At the DFT (PBE) level, NdAlSi (I4$_1$md) shows a density of 5.08 g/cm³, an energy above competing phases of -77 meV/atom and a states at Fermi level of 0.07 per eV per atom.